DFT results

1. Co2P2O7 (P21/c): r²SCAN (remark: other calculations of this phase find no net moment) magnetic moment 6.00 μB per formula unit
2. MnNi2 (P2_1/m): HSE12s (remark: doubtful: the cells may be in different spin or electronic states, so their differences needn't come from the stated change; another spin order may be lower) total magnetic moment 1.50 μB/formula unit
3. hexagonal chromium(I) hydride: PBE+D3 net moment per formula unit 0.00 μB
4. CrTa4NbC6 (P2/m): r²SCAN (remark: another spin order may be lower) magnetic moment 2.33 μB per formula unit
5. NaFeH3 (P6_3/mmc): PBEsol (remark: another spin order may be lower) net magnetic moment 1.74 μB/formula unit
6. ZrFeCo (Imma): r²SCAN total spin moment per formula unit 2.80 μB
7. GaTi4Se4S4 (F-43m): r²SCAN magnetic moment 0.00 μB per formula unit
8. PrSbTe (P4/nmm): HSE03 (remark: other calculations of this phase find no net moment) magnetic moment 1.99 μB/formula unit
9. Fe2Pt3Ni3 (P4mm): revTPSS (remark: another spin order may be lower) magnetic moment per formula unit 9.38 μB
10. cobalt zirconium hexafluoride (R-3): r²SCAN (remark: other calculations of this phase find no net moment) magnetic moment 3.00 μB per formula unit
11. PbTi3O7 (P2_1/m): HSE06 net moment 0.00 μB per formula unit
12. CoPt7 (I4/mmm): r²SCAN+SOC (remark: another spin order may be lower) total spin moment 3.61 μB/formula unit
13. Sr3LaMo3O12 (P-1): HSE06 magnetic moment 0.00 μB per formula unit
14. TiMoCo3Pt3 (P-4m2): WC (remark: another spin order may be lower) magnetic moment per formula unit 2.82 μB
15. CrWN2 (R3m): r²SCAN+rVV10 (remark: not the ground state) magnetic moment 2.98 μB per formula unit
16. MnIrO3 (R-3): vdW-DF-cx (remark: not the ground state) magnetic moment 0.00 μB/formula unit
17. Si2AsPCl2 (P3): r²SCAN magnetic moment 0.00 μB per formula unit
18. CdGa4O4 (P2_1/c): r²SCAN net moment 0.00 μB per formula unit
19. Ba5La19Bi3S29 (P1): r²SCAN magnetic moment 0.00 μB per formula unit
20. FeGa (Cmcm): r²SCAN+rVV10 (remark: not the ground state) magnetic moment per formula unit 2.32 μB
21. TiVW2C4 (P-3m1): r²SCAN total spin moment 0.87 μB/formula unit
22. AgCdGaTe3 (Cm): r²SCAN+rVV10 magnetic moment per formula unit 0.00 μB
23. winstanleyite (titanium tellurite): HSE06+D3 net moment 0.00 μB per formula unit
24. Y5In3 (I4/mcm): r²SCAN net magnetic moment 1.09 μB per formula unit